{"formula": "intermetallic LaY3Al8", "sg": "R3m", "xc": "r2SCAN", "absorption of a small sphere in water (400 to 700 nm) [μm²/μm³]": 13, "absorption of a small sphere in water (700 to 1350 nm) [μm²/μm³]": 3.8}
{"formula": "intermetallic Mg5PdPt4", "sg": "P4/mmm", "xc": "r2SCAN", "absorption of a small sphere in water (400 to 700 nm) [μm²/μm³]": 19, "absorption of a small sphere in water (700 to 1350 nm) [μm²/μm³]": 4.3}
{"formula": "intermetallic Sr2LaPd9", "sg": "P63/mmc", "xc": "r2SCAN", "absorption of a small sphere in water (400 to 700 nm) [μm²/μm³]": 17, "absorption of a small sphere in water (700 to 1350 nm) [μm²/μm³]": 4.9}
{"formula": "CaRhAl", "sg": "Pnma", "xc": "r2SCAN", "absorption of a small sphere in water (400 to 700 nm) [μm²/μm³]": 19, "absorption of a small sphere in water (700 to 1350 nm) [μm²/μm³]": 5.6}